Simulation summary

r²SCAN with HSE06 band edges gives a N-for-O substitution in alpha-AlAsO4 (6c (0.12, 0.71, 0.79)) a zero phonon line (hole capture at charge -1) of 3.67 eV, a relaxation energy (hole capture at charge -1) of 1.20 eV, a mean phonon energy (hole capture at charge -1) of 79 meV, a lower bound on the Huang Rhys factor (hole capture at charge -1) of 15.1, a classical barrier to nonradiative capture (hole capture at charge -1) of 1.28 eV and an emission peak if radiative (hole capture at charge -1) of 2.47 eV. r²SCAN+rVV10 with HSE06 band edges predicts that a Se-on-In antisite in rhombohedral InBiSe3 (No. 160) has a zero phonon line (hole capture at charge 0) of 0.72 eV, a relaxation energy (hole capture at charge 0) of 0.48 eV, a mean phonon energy (hole capture at charge 0) of 12 meV, a lower bound on the Huang Rhys factor (hole capture at charge 0) of 39.5 and a classical barrier to nonradiative capture (hole capture at charge 0) of 0.03 eV. r²SCAN with HSE06 band edges gives P on Si's site in Zr3SiO8 (I-42m) (remark: further charges may be stable) a zero phonon line (hole capture at charge 0) of 4.84 eV, a relaxation energy (hole capture at charge 0) of 0.77 eV, a mean phonon energy (hole capture at charge 0) of 80 meV, a lower bound on the Huang Rhys factor (hole capture at charge 0) of 9.6, a classical barrier to nonradiative capture (hole capture at charge 0) of 5.37 eV and an emission peak if radiative (hole capture at charge 0) of 4.07 eV. DD-RSH-CAM gives interstitial Zn in 2H-WS2 (P63/mmc) (remark: further charges may be stable) a zero phonon line (electron capture at charge +2) of 0.98 eV, a relaxation energy (electron capture at charge +2) of 0.04 eV, an emission peak if radiative (electron capture at charge +2) of 0.95 eV and an emission width at 300 K (electron capture at charge +2) of 0.10 eV. r²SCAN+rVV10 with HSE06 band edges gives Te on Cd's site in MgCdTe2 (Cm) (site 2a at 0.75 0 0.25) a zero phonon line (hole capture at charge -1) of 1.59 eV, a relaxation energy (hole capture at charge -1) of 0.85 eV, a mean phonon energy (hole capture at charge -1) of 10 meV, a lower bound on the Huang Rhys factor (hole capture at charge -1) of 83.0, a classical barrier to nonradiative capture (hole capture at charge -1) of 0.16 eV and an emission peak if radiative (hole capture at charge -1) of 0.75 eV. r²SCAN with HSE06 band edges gives Li on Zn's site in SrZnO2 (Pnma) (remark: further charges may be stable) a zero phonon line (electron capture at charge 0) of 3.09 eV, a relaxation energy (electron capture at charge 0) of 0.69 eV, a mean phonon energy (electron capture at charge 0) of 55 meV, a lower bound on the Huang Rhys factor (electron capture at charge 0) of 12.6, a classical barrier to nonradiative capture (electron capture at charge 0) of 2.08 eV and an emission peak if radiative (electron capture at charge 0) of 2.40 eV. r²SCAN with HSE06 band edges predicts that a Sn-for-Ga substitution in orthorhombic GaKH4 (No. 62) (remark: further charges may be stable) has a zero phonon line (hole capture at charge -1) of 3.95 eV, a relaxation energy (hole capture at charge -1) of 1.11 eV, a mean phonon energy (hole capture at charge -1) of 84 meV, a classical barrier to nonradiative capture (hole capture at charge -1) of 1.83 eV, an emission peak if radiative (hole capture at charge -1) of 2.84 eV and an emission width at 300 K (hole capture at charge -1) of 0.75 eV. r²SCAN+rVV10 with HSE06 band edges predicts that a Fe-for-Te substitution in rhombohedral Bi6TeO12 (No. 148) (remark: further charges may be stable) has a zero phonon line (electron capture at charge -2) of 2.01 eV, a relaxation energy (electron capture at charge -2) of 0.94 eV, a mean phonon energy (electron capture at charge -2) of 58 meV and a lower bound on the Huang Rhys factor (electron capture at charge -2) of 16.1. r²SCAN with HSE06 band edges predicts that an Al-for-Ge substitution in tetragonal LiGeBO4 (No. 82) (remark: further charges may be stable) has a zero phonon line (electron capture at charge 0) of 4.53 eV, a relaxation energy (electron capture at charge 0) of 1.42 eV, a mean phonon energy (electron capture at charge 0) of 92 meV, a lower bound on the Huang Rhys factor (electron capture at charge 0) of 15.3, a classical barrier to nonradiative capture (electron capture at charge 0) of 1.71 eV and an emission peak if radiative (electron capture at charge 0) of 3.11 eV. r²SCAN+rVV10 with HSE06 band edges gives a vacant Se site in hexagonal CuLa3GeSe7 (No. 173) (6c (0.1, 0.58, 0.26)) (remark: further charges may be stable) a zero phonon line (electron capture at charge +2) of 1.50 eV and a classical barrier to nonradiative capture (electron capture at charge +2) of 0.08 eV. r²SCAN with HSE06 band edges predicts that a Si-on-B antisite in trigonal LaSiBO5 (No. 144) has a zero phonon line (hole capture at charge -1) of 4.83 eV, a relaxation energy (hole capture at charge -1) of 1.66 eV, a mean phonon energy (hole capture at charge -1) of 70 meV, a lower bound on the Huang Rhys factor (hole capture at charge -1) of 23.8, a classical barrier to nonradiative capture (hole capture at charge -1) of 1.51 eV and an emission peak if radiative (hole capture at charge -1) of 3.17 eV. HSE06 hybrid DFT predicts that an interstitial C atom in h-BN (No. 194) has a zero phonon line (electron capture at charge 0) of 3.22 eV, an emission peak if radiative (electron capture at charge 0) of 2.51 eV and an emission width at 300 K (electron capture at charge 0) of 0.68 eV. r²SCAN+rVV10 with HSE06 band edges predicts that a Ni-for-Ag substitution in hexagonal AgBaAs (No. 194) has a zero phonon line (electron capture at charge 0) of 0.49 eV, a relaxation energy (electron capture at charge 0) of 0.19 eV, a mean phonon energy (electron capture at charge 0) of 15 meV, a lower bound on the Huang Rhys factor (electron capture at charge 0) of 12.7, a classical barrier to nonradiative capture (electron capture at charge 0) of 0.11 eV and an emission peak if radiative (electron capture at charge 0) of 0.30 eV. r²SCAN with HSE06 band edges predicts that a Zr-for-Nd substitution in monoclinic NdI3O9 (No. 14) has a zero phonon line (hole capture at charge -1) of 2.82 eV, a relaxation energy (hole capture at charge -1) of 1.37 eV, a mean phonon energy (hole capture at charge -1) of 39 meV, a classical barrier to nonradiative capture (hole capture at charge -1) of 0.39 eV, an emission peak if radiative (hole capture at charge -1) of 1.45 eV and an emission width at 300 K (hole capture at charge -1) of 0.68 eV. r²SCAN with HSE06 band edges gives a N-for-S substitution in orthorhombic Y2CaS4 (No. 62) (4c (0.47, 0.25, 0.12)) a zero phonon line (electron capture at charge 0) of 1.91 eV, a relaxation energy (electron capture at charge 0) of 0.84 eV, a mean phonon energy (electron capture at charge 0) of 28 meV, a lower bound on the Huang Rhys factor (electron capture at charge 0) of 30.2, a classical barrier to nonradiative capture (electron capture at charge 0) of 0.35 eV and an emission peak if radiative (electron capture at charge 0) of 1.08 eV. r²SCAN with HSE06 band edges gives a Mn-for-Cu substitution in monoclinic CuNdS2 (No. 14) a zero phonon line (hole capture at charge 0) of 1.78 eV, a relaxation energy (hole capture at charge 0) of 0.34 eV, a mean phonon energy (hole capture at charge 0) of 15 meV and an emission peak if radiative (hole capture at charge 0) of 1.44 eV. HSE06 hybrid DFT gives a vacant N site in monoclinic Ga7ScN8 (No. 8) (2a (0.76, 0, 0.65)) (remark: further charges may be stable) a zero phonon line (electron capture at charge +2) of 2.64 eV, a relaxation energy (electron capture at charge +2) of 0.85 eV, a mean phonon energy (electron capture at charge +2) of 43 meV, a lower bound on the Huang Rhys factor (electron capture at charge +2) of 19.9, a classical barrier to nonradiative capture (electron capture at charge +2) of 0.94 eV and an emission peak if radiative (electron capture at charge +2) of 1.78 eV. r²SCAN with HSE06 band edges gives interstitial Ga in tetragonal AlGa3P4 (No. 121) a zero phonon line (electron capture at charge +2) of 1.73 eV, a relaxation energy (electron capture at charge +2) of 0.20 eV, an emission peak if radiative (electron capture at charge +2) of 1.54 eV and an emission width at 300 K (electron capture at charge +2) of 0.25 eV. r²SCAN with HSE06 band edges gives a N-on-B antisite in orthorhombic Ba2BN2F (No. 62) (remark: further charges may be stable) a zero phonon line (electron capture at charge +2) of 2.21 eV and a classical barrier to nonradiative capture (electron capture at charge +2) of 0.05 eV. r²SCAN with HSE06 band edges predicts that Ni on Zn's site in CdZn3O4 (Pmn21) (site 2a at 0 0.82 0.5) (remark: further charges may be stable) has a zero phonon line (hole capture at charge 0) of 1.42 eV, a relaxation energy (hole capture at charge 0) of 0.57 eV, a mean phonon energy (hole capture at charge 0) of 56 meV, a lower bound on the Huang Rhys factor (hole capture at charge 0) of 10.2, a classical barrier to nonradiative capture (hole capture at charge 0) of 0.32 eV and an emission peak if radiative (hole capture at charge 0) of 0.85 eV. r²SCAN with HSE06 band edges gives a Mg-for-Y substitution in orthorhombic AlY3O6 (No. 36) (at (0.19, 0.39, 0.04) on the 8b Wyckoff position) a zero phonon line (electron capture at charge 0) of 4.63 eV, a relaxation energy (electron capture at charge 0) of 1.45 eV, a mean phonon energy (electron capture at charge 0) of 59 meV, a lower bound on the Huang Rhys factor (electron capture at charge 0) of 24.8, a classical barrier to nonradiative capture (electron capture at charge 0) of 1.74 eV and an emission peak if radiative (electron capture at charge 0) of 3.18 eV. r²SCAN with HSE06 band edges gives a La-for-Ca substitution in orthorhombic PdCa2O4 (No. 55) (remark: further charges may be stable) a zero phonon line (hole capture at charge 0) of 1.71 eV, a relaxation energy (hole capture at charge 0) of 0.67 eV, a mean phonon energy (hole capture at charge 0) of 47 meV, a lower bound on the Huang Rhys factor (hole capture at charge 0) of 14.2, a classical barrier to nonradiative capture (hole capture at charge 0) of 0.40 eV and an emission peak if radiative (hole capture at charge 0) of 1.04 eV. r²SCAN with HSE06 band edges gives a vacant O site in alpha-quartz-type GaAsO4 (6c (0.1, 0.7, 0.79)) (remark: further charges may be stable) a zero phonon line (electron capture at charge +2) of 2.71 eV and a classical barrier to nonradiative capture (electron capture at charge +2) of 0.08 eV. r²SCAN with HSE06 band edges predicts that an interstitial H atom in double perovskite MoMgBa2O6 (remark: further charges may be stable) has a zero phonon line (hole capture at charge 0) of 2.75 eV, a relaxation energy (hole capture at charge 0) of 0.86 eV, a mean phonon energy (hole capture at charge 0) of 73 meV, a lower bound on the Huang Rhys factor (hole capture at charge 0) of 11.7, a classical barrier to nonradiative capture (hole capture at charge 0) of 1.04 eV and an emission peak if radiative (hole capture at charge 0) of 1.89 eV.